DFT results

r2SCAN+rVV10 gives Pt(111) on Ta2C(01−12) (anti-CdI2 structure) (remark: this method failed its lab check) a work of separation W_sep of 5.08 J m-2, a metal–substrate work of adhesion Wa (not exceeding 2σ_metal) of 4.20 J m-2 and a wetting angle of 0 degrees.

PET-OMAD-S (machine-learned potential) gives ZnSnPAs in I2_12_12_1 a Hill shear modulus of 31.74 GPa, a Young's modulus (Voigt–Reuss–Hill average) of 81.66 GPa and a Poisson's ratio (Hill) of 0.286.

r2SCAN+U predicts that NiGa2TeO6 in C2/c (at 300 K) has a lattice thermal conductivity along the a axis of 6.6 W/(m·K), a phonon thermal conductivity along b of 6.3 W/(m·K) and a κph ∥ c of 10 W/(m·K).

r2SCAN predicts that Sc5Ni6Al in Immm has a N_3d(EF) of Sc in states/(eV·Sc atom) of 0.49, a N_3d(EF) of Ni in states/(eV·Ni atom) of 0.46 and a N_3p(EF) of Al in states/(eV·Al atom) of 0.43.

r2SCAN+U+rVV10 gives RbMnRhCl6 in P312 an electron density-of-states effective mass of 13 mₑ, a NC (300 K) of 1.2e+21 cm⁻³, an energy difference from the first conduction band to the next with the same spin of 0.01 eV, a ΔE from CBM to opposite-spin CBM of 0.00 eV, an effective mass (holes) of 13 mₑ and a density of states effective mass of holes of 10 mₑ.

r2SCAN with HSE06 band edges predicts that H in an interstitial position in inverse spinel magnesium gallium oxide in Imma (at the allowed chemical potentials that minimize its formation energy) has a formation energy (EF = Eg/2) of 0.64 eV.

r2SCAN predicts that SrAu2Sn in P63/mmc has a DOS at the Fermi level of 0.42 per eV per atom.

r2SCAN gives HfPdAu in P4/nmm an electric field gradient asymmetry η at the hafnium nucleus of 0.00, a Pd-site Vzz of -5.66 ×10²¹ V/m² and an electric field gradient asymmetry η at the palladium nucleus of 0.00.